Calculated properties

According to DFT (LDA), FeCoPtNi [Pmmm] has a magnetic moment of 5.37 μB per formula unit. According to DFT (r2SCAN), beta-tungsten oxide (W10O29) has a magnetic moment of 0.00 μB/formula unit. According to DFT (PBEsol), CeRuBiO [P4/nmm] (remark: another spin order may be lower) has a magnetic moment per formula unit of 0.84 μB. At the r2SCAN+U level, tetragonal MnFeVO6 [P-42_1m] shows a total magnetization of 0.00 μB per formula unit. According to r2SCAN+rVV10, rhombohedral BiSbTe2S [R3m] has a magnetic moment of 0.00 μB/formula unit. According to r2SCAN+U, rhombohedral K3Cr3TiO8 [R-3m] has a net magnetic moment per f.u. of 0.00 μ_B. According to DFT (PBEsol), monoclinic Sr23BeHf4O32 [Cm] has a magnetic moment per formula unit of 0.00 μB. At the r2SCAN+rVV10 level, half-Heusler TiPtSn shows a total magnetic moment of 0.00 μB/formula unit.